Calculated properties

Task: estimate the DD-r²SCANH result for GdAgOSe [No. 129] (remark: another spin order may be lower).
Answer: magnetic moment 7.0 μB/formula unit